Calculated properties

We ran PET-MAD-S 1.6 (machine-learned potential) on MgIr2Ge2 in Pmmn, No. 59 and found that its cell volume V (10 atoms) is 163.5 Å³ and its volume per atom is 16.35 Å³.
When CuCoF5 in Pnma, No. 62 is calculated with PBE+U, the cell volume is 369.0 Å³, the number of atoms in the cell is 28 and the volume per atom is 13.18 Å³.
We ran r2SCAN+rVV10 on CsScP2S6 in P312, No. 149 and found that its unit cell volume is 289.5 Å³, its number of formula units Z is 1 and its volume per atom is 28.95 Å³.
We ran GGA-PBEsol on MgHfZrIn in P2/m, No. 10 and found that its unit cell volume (Z = 1) is 83.55 Å³.